When the (210) LiOsSc2 surface (Fm-3m) is calculated with r2SCAN+rVV10, the work function is 3.29 eV.